Computed values

HSE06 predicts that the Fe2Rh3Cu(10-10) surface (P-3m1) (thickness t = 7.2 Å) (remark: doubtful: the cells may differ in a second way, such as a distortion that only some of them made, so their differences needn't come from the stated change) has an electronic density of states near the Fermi level (within about 0.2 eV) of 0.340 states/eV per atom, a spin polarization ratio near the Fermi energy of -52.45 % and a largest local magnetic moment (spin contribution) of 3.550 μB.
r²SCAN+rVV10 predicts that the SnTe (111)/WSe2 (0001) interface has a work of separation (WoS) of 0.272 J/m2, a shortest interatomic distance across the interface of 3.34 Å and an interface dipole of -0.0549 eV.
r²SCAN+rVV10 predicts that Rb2TeI4Br2 (C2/m) has an average volume per atom of 39.7 A^3/atom.
r2SCAN predicts that Cu4Si3 (I-4m2) has a formation enthalpy of 0.00 eV/atom.